DFT results

Calculations on KPuO4 (C2/c) with r2SCAN yield an atomic volume of 16 A^3/atom.
Calculations on Ba7InBi2O2 (I4/mmm) with r²SCAN+rVV10 yield an atomic volume of 35 A^3/atom.